Calculated properties

According to r2SCAN meta-GGA, AuIn3As2Te2 (space group P-4m2) has a cell volume (8 atoms) of 247.2 Å³.
According to r2SCAN+rVV10, ScGe₃As₅ (space group No. 156) has a cell volume (72 atoms) of 1649 Å³.